Computed values

When V3Mn2Ga2 (space group R-3m) is calculated with r²SCAN, the gallium 4p occupation number per atom is 2.7 and the occupied Ga 4p band center relative to the Fermi level is -3.41 eV.